Simulation summary

formula & space group & method & theoretical lowest direct bandgap [eV] \\
\hline
SnCdHgZnS4 & Pm & GW (G0W0 from r²SCAN) & 2.688 \\